formula, symmetry, functional, unit cell volume [Å³], number of atoms in the cell
titanium monosilicide, P6_3/mmc, TM, 58.57, 4